Within r2SCAN, Zr2Rh5Ga (Pbam) is found to have a bulk modulus of 213 GPa. Within PBEsol, tetragonal Cd2ZnS2Te (I-4m2, No. 119) is found to have a bulk modulus of 58 GPa. tetragonal SrMg6Sn2 (P4/mmm, No. 123) was studied in r2SCAN, where its bulk modulus equals 41 GPa. Within PET-OMat-S (machine-learned potential), Tl (Im-3m) is found to have a bulk modulus of 26 GPa. When Tl (P63/mmc) is measured, the bulk modulus is 35.9 GPa (300 K). Within r2SCAN+rVV10, orthorhombic Sr3CuAg2 (Cmcm, No. 63) is found to have a bulk modulus of 32 GPa. Within r2SCAN, monoclinic La2Mg3Pd2 (C2/m, No. 12) is found to have a bulk modulus of 59 GPa. Within r2SCAN+rVV10, monoclinic Eu2Cd2As3 (C2/m, No. 12) is found to have a bulk modulus of 55 GPa. hexagonal LaNiSb (P63mc, No. 186) was studied in r2SCAN, where its bulk modulus equals 87 GPa.